Simulation summary

PdSe2O5 (C2/c), Pd vacancy, in equilibrium with the phases into which the crystal would decompose; r²SCAN+rVV10 with HSE06 band edges; formation energy with Fermi level at valence band top (charge +2): 2.81 eV; formation energy with Fermi level at valence band top (charge +1): 3.24 eV; formation energy with Fermi level at valence band top (charge 0): 3.81 eV; formation energy with Fermi level at valence band top (charge -2): 5.01 eV
BaCl2·H2O (Pnma), interstitial H, in the growth that favours it most; r²SCAN with HSE06 band edges; formation energy with Fermi level at valence band top (charge +1): -1.35 eV; formation energy with Fermi level at valence band top (charge 0): 2.98 eV; formation energy with Fermi level at valence band top (charge -1): 5.63 eV
MgHgZn2S4 (#121), Mg-on-Zn antisite, growth conditions most conducive to defect formation; r²SCAN with HSE06 band edges; formation energy with Fermi level at valence band top (charge +2): 0.61 eV; formation energy with Fermi level at valence band top (charge 0): 0.01 eV
SrMoO4 (#14), substitutional F on the O site, crystallographic site 4e at (0.34, 0.6, 0.01), synthesis conditions most favoring the defect; r²SCAN with HSE06 band edges (remark: further charges may be stable); formation energy with Fermi level at valence band top (charge +1): -2.53 eV; formation energy with Fermi level at valence band top (charge 0): 1.64 eV